DFT (r2SCAN) gives CsAu (space group I41/acd) a cell volume of 2443 Å³ and a number of atoms in the cell of 64.